Simulation summary

Formula & Space group & Method & ρλ product along the least favorable axis [×10⁻¹⁶ Ω m²] \\
\hline
Zr$_5$S$_4$ & #87 & r2SCAN meta-GGA & 25.0 \\
ScCo$_2$BC & #63 & r2SCAN meta-GGA & 18.4 \\
Fe2RuIr9 & P4/mmm & r2SCAN meta-GGA & 16.2 \\
Sr$_3$InGa$_3$ & #12 & r2SCAN meta-GGA & 51.6 \\
CaLa$_3$Sn$_{12}$ & #123 & r2SCAN meta-GGA & 12.8 \\
Y2RuZn3 & R-3m & r2SCAN meta-GGA & 16.9 \\
Ti6TaPt5 & P2/m & r2SCAN meta-GGA & 33.3 \\
LaAuZn2Ge & Imm2 & r2SCAN meta-GGA & 17.0 \\